First-principles data

Within r²SCAN+SOC, electrons as charge carriers in Ba3P6O6N8 (P-3) is found to have a Seebeck coefficient at 600 K (doping 1e+18 per cm³) of -709 μV/K, a Seebeck coefficient at 600 K (doping 1e+19 per cm³) of -511 μV/K, a Seebeck coefficient at 600 K (doping 1e+20 per cm³) of -314 μV/K and a Seebeck coefficient at 600 K (doping 1e+21 per cm³) of -125 μV/K. Within HSE06+SOC, electrons as charge carriers in PtSiS (Pca21) is found to have a Seebeck coefficient at 600 K (doping 1e+18 per cm³) of -533 μV/K, a Seebeck coefficient at 600 K (doping 1e+19 per cm³) of -339 μV/K, a Seebeck coefficient at 600 K (doping 1e+20 per cm³) of -165 μV/K and a Seebeck coefficient at 600 K (doping 1e+21 per cm³) of -63 μV/K. Electrons as charge carriers in SrF4 (C2/m) was studied in r²SCAN+SOC (remark: The electrons are so heavy that they may hop rather than move in bands, which the calculation assumes), where its Seebeck coefficient at 600 K (doping 1e+18 per cm³) equals -893 μV/K, its Seebeck coefficient at 600 K (doping 1e+19 per cm³) equals -695 μV/K, its Seebeck coefficient at 600 K (doping 1e+20 per cm³) equals -496 μV/K and its Seebeck coefficient at 600 K (doping 1e+21 per cm³) equals -296 μV/K. Within r²SCAN+SOC, free holes in indium(III) phosphate (Pnma) is found to have a Seebeck coefficient at 600 K (doping 1e+18 per cm³) of 786 μV/K, a Seebeck coefficient at 600 K (doping 1e+19 per cm³) of 587 μV/K, a Seebeck coefficient at 600 K (doping 1e+20 per cm³) of 389 μV/K and a Seebeck coefficient at 600 K (doping 1e+21 per cm³) of 192 μV/K. Within r²SCAN+SOC, electrons in Ca2SiB2O7 (P-421m) is found to have a Seebeck coefficient at 600 K (doping 1e+18 per cm³) of -520 μV/K, a Seebeck coefficient at 600 K (doping 1e+19 per cm³) of -324 μV/K, a Seebeck coefficient at 600 K (doping 1e+20 per cm³) of -146 μV/K and a Seebeck coefficient at 600 K (doping 1e+21 per cm³) of -49 μV/K. Within r²SCAN+SOC, free holes in Sr4Al6WO16 (I-43m) is found to have a Seebeck coefficient at 600 K (doping 1e+18 per cm³) of 672 μV/K, a Seebeck coefficient at 600 K (doping 1e+19 per cm³) of 474 μV/K, a Seebeck coefficient at 600 K (doping 1e+20 per cm³) of 279 μV/K and a Seebeck coefficient at 600 K (doping 1e+21 per cm³) of 102 μV/K. Within HSE06+SOC, free holes in hexagonal gallium(III) phosphide is found to have a Seebeck coefficient at 600 K (doping 1e+18 per cm³) of 574 μV/K, a Seebeck coefficient at 600 K (doping 1e+19 per cm³) of 377 μV/K, a Seebeck coefficient at 600 K (doping 1e+20 per cm³) of 194 μV/K and a Seebeck coefficient at 600 K (doping 1e+21 per cm³) of 71 μV/K. Free holes in ordered Cd0.5Zn0.5SiP2 (I-4) was studied in r²SCAN+SOC, where its Seebeck coefficient at 600 K (doping 1e+18 per cm³) equals 676 μV/K, its Seebeck coefficient at 600 K (doping 1e+19 per cm³) equals 479 μV/K, its Seebeck coefficient at 600 K (doping 1e+20 per cm³) equals 289 μV/K and its Seebeck coefficient at 600 K (doping 1e+21 per cm³) equals 132 μV/K. Within HSE06+SOC, electrons as charge carriers in calcium scandate (Fd-3m) is found to have a Seebeck coefficient at 600 K (doping 1e+18 per cm³) of -623 μV/K, a Seebeck coefficient at 600 K (doping 1e+19 per cm³) of -425 μV/K, a Seebeck coefficient at 600 K (doping 1e+20 per cm³) of -234 μV/K and a Seebeck coefficient at 600 K (doping 1e+21 per cm³) of -81 μV/K. Within r²SCAN+SOC, electrons in LuCuSn (P63mc) (remark: The undoped crystal's own electrons and holes change the coefficient by 10 μV/K or more up to 10²¹ per cm³ at 300 K, up to 10²¹ at 600 K and up to 10²¹ at 900 K, and the second set's often at heavier doping and lower temperature too. Those values hang on the overlap, and on giving electrons and holes the same relaxation time. r2SCAN can close a real gap. HSE06 gives these bands no gap) is found to have a Seebeck coefficient at 600 K (doping 1e+18 per cm³) of -22 μV/K, a Seebeck coefficient at 600 K (doping 1e+19 per cm³) of -22 μV/K, a Seebeck coefficient at 600 K (doping 1e+20 per cm³) of -22 μV/K and a Seebeck coefficient at 600 K (doping 1e+21 per cm³) of -21 μV/K. Within r²SCAN+SOC, electrons in AgInP2Se6 (P-31c) (remark: The undoped crystal's own electrons and holes change the coefficient by 10 μV/K or more up to 10¹⁸ per cm³ at 900 K, and the second set's often at heavier doping and lower temperature too. Those values hang on the gap, and on giving electrons and holes the same relaxation time. r2SCAN usually makes a gap too narrow. HSE06 gives these bands a gap of 1.42 eV) is found to have a Seebeck coefficient at 600 K (doping 1e+18 per cm³) of -394 μV/K, a Seebeck coefficient at 600 K (doping 1e+19 per cm³) of -205 μV/K and a Seebeck coefficient at 600 K (doping 1e+20 per cm³) of -75 μV/K. Within DFT-HSE06, free holes in Sm2O2(CN2) (P-3m1) is found to have a Seebeck coefficient at 600 K (doping 1e+18 per cm³) of 795 μV/K, a Seebeck coefficient at 600 K (doping 1e+19 per cm³) of 596 μV/K, a Seebeck coefficient at 600 K (doping 1e+20 per cm³) of 398 μV/K and a Seebeck coefficient at 600 K (doping 1e+21 per cm³) of 203 μV/K. Within r²SCAN+SOC, free holes in AuInS2 (P63/mmc) (remark: The undoped crystal's own electrons and holes change the coefficient by 10 μV/K or more up to 10¹⁸ per cm³ at 900 K, and the second set's often at heavier doping and lower temperature too. Those values hang on the gap, and on giving electrons and holes the same relaxation time. r2SCAN usually makes a gap too narrow. HSE06 gives these bands a gap of 1.82 eV) is found to have a Seebeck coefficient at 600 K (doping 1e+18 per cm³) of 729 μV/K, a Seebeck coefficient at 600 K (doping 1e+19 per cm³) of 531 μV/K, a Seebeck coefficient at 600 K (doping 1e+20 per cm³) of 333 μV/K and a Seebeck coefficient at 600 K (doping 1e+21 per cm³) of 141 μV/K. Within r²SCAN+SOC, free holes in Ba2LaSnS5 (Cmc21) (remark: The undoped crystal's own electrons and holes change the coefficient by 10 μV/K or more up to 10²¹ per cm³ at 300 K, up to 10²¹ at 600 K and up to 10²¹ at 900 K, and the second set's often at heavier doping and lower temperature too. Those values, of which some even have their sign reversed, hang on the overlap, and on giving electrons and holes the same relaxation time. r2SCAN can close a real gap. HSE06 gives these bands no gap) is found to have a Seebeck coefficient at 600 K (doping 1e+18 per cm³) of 4 μV/K, a Seebeck coefficient at 600 K (doping 1e+19 per cm³) of 4 μV/K, a Seebeck coefficient at 600 K (doping 1e+20 per cm³) of 3 μV/K and a Seebeck coefficient at 600 K (doping 1e+21 per cm³) of -4 μV/K. Within HSE06+SOC, electrons as charge carriers in Mg2P2Se6 (R-3) is found to have a Seebeck coefficient at 600 K (doping 1e+18 per cm³) of -658 μV/K, a Seebeck coefficient at 600 K (doping 1e+19 per cm³) of -460 μV/K, a Seebeck coefficient at 600 K (doping 1e+20 per cm³) of -263 μV/K and a Seebeck coefficient at 600 K (doping 1e+21 per cm³) of -99 μV/K. Electrons as charge carriers in PbSb2O6-type strontium metaantimonate (P-31m) was studied in HSE06+SOC, where its Seebeck coefficient at 600 K (doping 1e+18 per cm³) equals -472 μV/K, its Seebeck coefficient at 600 K (doping 1e+19 per cm³) equals -278 μV/K and its Seebeck coefficient at 600 K (doping 1e+20 per cm³) equals -109 μV/K. Within r²SCAN+SOC, free holes in antiperovskite Sr3PN (Pm-3m) (remark: The undoped crystal's own electrons and holes change the coefficient by 10 μV/K or more up to 10¹⁸ per cm³ at 900 K, and the second set's often at heavier doping and lower temperature too. Those values hang on the gap, and on giving electrons and holes the same relaxation time. r2SCAN usually makes a gap too narrow. HSE06 gives these bands a gap of 1.29 eV) is found to have a Seebeck coefficient at 600 K (doping 1e+18 per cm³) of 597 μV/K, a Seebeck coefficient at 600 K (doping 1e+19 per cm³) of 401 μV/K, a Seebeck coefficient at 600 K (doping 1e+20 per cm³) of 214 μV/K and a Seebeck coefficient at 600 K (doping 1e+21 per cm³) of 87 μV/K. Electrons in CaAuSb (P63/mmc) was studied in r²SCAN+SOC (remark: The undoped crystal's own electrons and holes change the coefficient by 10 μV/K or more up to 10²⁰ per cm³ at 300 K, up to 10²⁰ at 600 K and up to 10²¹ at 900 K, and the second set's often at heavier doping and lower temperature too. Those values, of which some even have their sign reversed, hang on the overlap, and on giving electrons and holes the same relaxation time. r2SCAN can close a real gap), where its Seebeck coefficient at 600 K (doping 1e+19 per cm³) equals 1 μV/K, its Seebeck coefficient at 600 K (doping 1e+20 per cm³) equals -40 μV/K and its Seebeck coefficient at 600 K (doping 1e+21 per cm³) equals -81 μV/K. Electrons as charge carriers in K2Pt (Fm-3m) was studied in HSE06+SOC, where its Seebeck coefficient at 600 K (doping 1e+18 per cm³) equals -612 μV/K, its Seebeck coefficient at 600 K (doping 1e+19 per cm³) equals -414 μV/K, its Seebeck coefficient at 600 K (doping 1e+20 per cm³) equals -223 μV/K and its Seebeck coefficient at 600 K (doping 1e+21 per cm³) equals -83 μV/K. Within HSE06+SOC, free holes in Sr2BN2Cl (Pnma) is found to have a Seebeck coefficient at 600 K (doping 1e+18 per cm³) of 757 μV/K, a Seebeck coefficient at 600 K (doping 1e+19 per cm³) of 559 μV/K, a Seebeck coefficient at 600 K (doping 1e+20 per cm³) of 361 μV/K and a Seebeck coefficient at 600 K (doping 1e+21 per cm³) of 166 μV/K. Within r²SCAN+SOC, electrons as charge carriers in ZnVAsO6 (P-31c) is found to have a Seebeck coefficient at 600 K (doping 1e+18 per cm³) of -677 μV/K, a Seebeck coefficient at 600 K (doping 1e+19 per cm³) of -479 μV/K, a Seebeck coefficient at 600 K (doping 1e+20 per cm³) of -288 μV/K and a Seebeck coefficient at 600 K (doping 1e+21 per cm³) of -141 μV/K. Within HSE06+SOC, free holes in BaSrTiS4 (P21/m) is found to have a Seebeck coefficient at 600 K (doping 1e+18 per cm³) of 700 μV/K, a Seebeck coefficient at 600 K (doping 1e+19 per cm³) of 501 μV/K, a Seebeck coefficient at 600 K (doping 1e+20 per cm³) of 303 μV/K and a Seebeck coefficient at 600 K (doping 1e+21 per cm³) of 110 μV/K. Within r²SCAN+SOC, free holes in cesium permanganate (Pnma) (remark: The holes are so heavy that they may hop rather than move in bands, which the calculation assumes) is found to have a Seebeck coefficient at 600 K (doping 1e+18 per cm³) of 878 μV/K, a Seebeck coefficient at 600 K (doping 1e+19 per cm³) of 679 μV/K, a Seebeck coefficient at 600 K (doping 1e+20 per cm³) of 481 μV/K and a Seebeck coefficient at 600 K (doping 1e+21 per cm³) of 283 μV/K. Within r²SCAN+SOC, electrons as charge carriers in Ru2B3 (P63/mmc) (remark: The undoped crystal's own electrons and holes change the coefficient by 10 μV/K or more up to 10²¹ per cm³ at 300 K, up to 10²¹ at 600 K and up to 10²¹ at 900 K, and the second set's often at heavier doping and lower temperature too. Those values, of which some even have their sign reversed, hang on the overlap, and on giving electrons and holes the same relaxation time. r2SCAN can close a real gap) is found to have a Seebeck coefficient at 600 K (doping 1e+21 per cm³) of 3 μV/K.